Simulation summary

2-MnP4 in P-1
functional: revPBE+D3
local spin moment on Mn: 0.00 μ_B